DFT results

1. AlH3 (aluminum trihydride) in R-3c, no. 167, electron carriers: HSE06 + SOC thermoelectric power at 600 K and a carrier density of 1e+18 cm⁻³ -443 uV/K, thermoelectric power at 600 K and a carrier density of 1e+19 cm⁻³ -250 uV/K, thermoelectric power at 600 K and a carrier density of 1e+20 cm⁻³ -92 uV/K
2. Ca2Cu4SnSb3 in P-4m2, no. 115: r²SCAN minimum copper–antimony bond distance d_min 2.52 Å, minimum copper–tin bond distance d_min 2.68 Å, minimum calcium–antimony bond distance d_min 3.29 Å
3. YScInAl in F-43m, no. 216: r²SCAN electron occupation of the 5p subshell per indium atom 2.3, In 5p-band center vs. EF (occupied states) -2.60 eV, electron occupation of the 3p subshell per aluminum atom 2.2, Al 3p-band center vs. EF (occupied states) -2.40 eV
4. a-Sc0.6Mg0.4O1.3/InGaSb2: r2SCAN with hybrid band edges (remark: a learned potential made the glass; this method failed its lab check) conduction-edge offset (insulator minus the semiconductor) 3.097 eV, valence-edge offset (barrier for holes from the semiconductor into the insulator) 2.835 eV
5. In4SnS8 in R3m: r2SCAN + SOC (remark: The undoped crystal's own electrons and holes change the coefficient by 10 μV/K or more up to 10¹⁸ per cm³ at 600 K and up to 10¹⁹ at 900 K, and the second set's often at heavier doping and lower temperature too. Those values, of which some even have their sign reversed, hang on the gap, and on giving electrons and holes the same relaxation time. r2SCAN usually makes a gap too narrow. HSE06 gives these bands a gap of 1.26 eV) ratio of a-axis electrical conductivity to relaxation time at 600 K without doping 0.0096 ×10¹⁸ per Ω m s, ratio of a-axis electrical conductivity to relaxation time at 900 K without doping 0.18 ×10¹⁸ per Ω m s, intrinsic c-axis conductivity normalised by the relaxation time τ at 600 K 0.0076 ×10¹⁸ per Ω m s, intrinsic c-axis conductivity normalised by the relaxation time τ at 900 K 0.14 ×10¹⁸ per Ω m s
6. BaNb4O11 in P6322: r²SCAN Kurtz–Perry effective second-harmonic generation coefficient dKP 0.00 pm/V, largest nonlinear optical coefficient d with fundamental and second harmonic polarised in the same direction 0.00 pm/V
7. molybdenite (moly disulfide) in P63/mmc, no. 194, Mo antisite on the S site (MoS): HSE (remark: The perfect crystal gains by a distortion that a defect or a carrier set off in another calculation, so it is probably unstable at 0 K, and these numbers are for the undistorted form) free-to-bound emission linewidth at 300 K (electron capture in charge state +1) 0.18 eV
8. PtAu2Bi6 in P-31m, no. 162: r2SCAN+rVV10 Vzz at the Bi nucleus -11.6 ×10²¹ V/m², unsigned quadrupole coupling constant (QCC) of Bi 118 MHz, highest-frequency Bi NQR line 19.7 MHz
9. AgPS in Pnma, no. 62, (001) in-plane biaxial strain of -1.2%: r²SCAN minimum optical phonon frequency ω_min at the Γ point (imaginary modes negative) 12.12 1/cm
10. YTiSi2O7 in C2, no. 5: r2SCAN+U and HSE06 elastic constant C11 334 GPa, elastic constant C12 106 GPa, elastic constant C13 125 GPa, elastic constant C22 205 GPa, elastic constant C23 124 GPa, elastic constant C33 218 GPa
11. Sn3TeS2Se3 in P3m1: v2-sregTM density of electronic states g(E) within roughly 0.2 eV on either side of the Fermi level 0.151 states/eV per atom
12. K3ScU2O9 in P-3m1: r²SCAN electron occupation of the 3p subshell per potassium atom 6.0, K 3p-band center vs. VBM (occupied states) -11.66 eV, electron occupation of the 3d subshell per scandium atom 1.1, Sc 3d-band center vs. VBM (occupied states) -2.33 eV, electron occupation of the 6d subshell per uranium atom 1.8, U 6d-band center vs. VBM (occupied states) -3.10 eV
13. PrRhSi2 in Cmcm, no. 63: r²SCAN ε1 at 633 nm 2.5, imaginary dielectric function ε2(633 nm) 13
14. NiGe(BO3)2 in R-3, no. 148: r2SCAN+U rigidity modulus 111 GPa, E-modulus 280 GPa
15. LaAgSeTe in R-3m: SevenNet-l3i5 (machine-learned potential) single-crystal elastic constant C44 4.34 GPa, isotropic Poisson ratio (VRH) 0.424, longitudinal acoustic velocity (polycrystalline average) 2.943 km s⁻¹, transverse sound velocity vt of the polycrystalline aggregate 1.071 km s⁻¹, ΘD (elastic) 116.7 K
16. Pbam Bi2Al4O9(010) on Pnnm OsSb2(010), fit 3: r2SCAN+rVV10 with HSE06 band edges ΔEv (film relative to the substrate) -2.17 eV, ΔEc (film relative to the substrate) 0.803 eV
17. anti-CdCl2-type dicesium oxide in R-3m, no. 166, p-type carriers: r2SCAN + SOC (S²σ/τ)_max at T = 300 K 18 ×10¹⁰ W/(m K² s), (S²σ/τ)_max at T = 600 K 29 ×10¹⁰ W/(m K² s), (S²σ/τ)_max at T = 900 K 33 ×10¹⁰ W/(m K² s)
18. Cu2FeF6 in P21/c, no. 14: r2SCAN+U ΔHf -2.07 eV per atom
19. Ti3Al2O in P4132, no. 213: r²SCAN atomic volume 13.6 Å3/atom
20. F-43m InP(110) on F-43m CdS(110): r2SCAN+rVV10 with HSE06 band edges ΔEv (film relative to the substrate) 0.884 eV, ΔEc (film relative to the substrate) 0.156 eV; vs expt.: the interface of CdS with InP: conduction band offset 0.56 eV (in size, p-InP on N-CdS, C-V intercept); the interface of InP with CdS: valence band offset 0.77 eV (in size, (100) face, crystalline CdS on InP(100), photoemission)
21. Ca2PbSnS4 in P2/m, no. 10: r²SCAN minimum calcium–sulfur bond distance d_min 2.85 Å, minimum tin–sulfur bond distance d_min 2.95 Å, minimum lead–sulfur bond distance d_min 2.98 Å
22. Cr2AgSe4 in Fd-3m, no. 227, magnetic configuration: parallel: AM05 total magnetic moment per atom 0.75 μB per atom
23. Y3NiPt2Zn3 in P-62m, no. 189, (0001) surface, top layer Pt2Zn3, then Y3Ni and, on the other side, top layer Y3Ni, then Pt2Zn3: r²SCAN surface energy averaged over both terminations 1.43 J/m^2, azimuthally averaged mean surface stress (tensile > 0) 0.6 N/m
24. Co2MnAl in Fm-3m: G0W0@PBEsol electron lifetime at 2 eV (G0W0 on PBEsol) 3.8 fs, electron λ_inel (2 eV, G₀W₀ on PBEsol) 1.5 nm, electron λ_inel (5 eV, G₀W₀ on PBEsol) 1.2 nm, τh at 2 eV (G₀W₀, PBEsol starting point) 2.7 fs, hole inelastic mean free path at 2 eV (G0W0 on top of PBEsol) 0.5 nm, majority/minority spin ratio of the hot-electron mean free path at 2 eV from one-shot GW on top of PBEsol 8.1